Formula	Space group	System	Functional	Result
Ca3Pd	Pnma	(031) surface	DFT (r2SCAN)	specific surface energy 0.56 J m-2
Ag2CuBr4	I-42m	-	hybrid DFT (HSE06)	maximum absolute local magnetic moment on Cu (atomic-sphere integration) 0.57 μB
Au5Ag4Sn	P3m1	-	hybrid DFT (HSE06)	calculated bandgap energy 0.00 eV
CsAgSnCl6	P312	-	r2SCAN+rVV10	density of states effective mass for electrons 1.4 m₀; Nc at 300 K 4.2e+19 cm⁻³; energy of the next conduction band above the lowest one 2.46 eV; mh 22 m₀; mdh* 22 m₀; effective DOS Nv (T = 300 K) 2.6e+21 cm⁻³